Computed values

formula & symmetry & functional & result \\
\hline
TaNbCN & P4/mmm & DFT-PBE & unit cell volume 43.98 Å³; number of atoms in the cell 4 \\
BaRh3Ge2 & P6/mmm & DFT-PBEsol & unit cell volume 107.2 Å³; number of formula units Z 1 \\
LuFe$_4$Ge$_2$ & Pnnm & DFT-PBE & unit cell volume 198.8 Å³; number of formula units Z 2 \\
NiWO4 & P2/c & r2SCAN+D4 & cell volume V (12 atoms) 126.2 Å³ \\
Zn$_2$HfO$_4$ & C2/m & DFT-r2SCAN & unit cell volume 178.1 Å³; number of atoms in the cell 14 \\
Li$_4$CoMnO$_6$ & C2 & r2SCAN+U & unit cell volume 194.2 Å³; number of formula units Z 2 \\
LiUO3 & R3c & r2SCAN+U & unit cell volume (hexagonal axes, 30 atoms) 384.3 Å³; volume per atom 12.81 Å³ \\
CaCd4Te5 & P3m1 & r2SCAN+rVV10 & cell volume (Z = 2) 725.4 Å³ \\
YCrOSe2 & C2/m & DFT-r2SCAN & cell volume V 352.0 Å³; number of formula units Z 4 \\
Ti$_3$SnC$_2$ & P6$_3$/mmc & DFT (LDA) & conventional cell volume 151.8 Å³; number of formula units Z 2 \\
W$_2$MoPt & R-3m & DFT-PBEsol & volume of the unit cell (hexagonal axes, Z = 3) 186.5 Å³ \\
TaWCrC & P-6m2 & DFT (LDA) & cell volume V (Z = 4) 201.0 Å³ \\
ZrMoN2 & P-6m2 & DFT-PBE & volume of the conventional unit cell 45.24 Å³; number of formula units Z 1 \\
Ca2Al7GaO14 & P1 & DFT-r2SCAN & unit cell volume (24 atoms) 301.3 Å³ \\
Sc3Cu2Cd & P4/mmm & DFT (LDA) & unit cell volume 104.5 Å³; number of atoms in the cell 6 \\
CuGaBr4 & P-42c & HSE06+D3 & unit cell volume 332.6 Å³; number of atoms in the cell 12 \\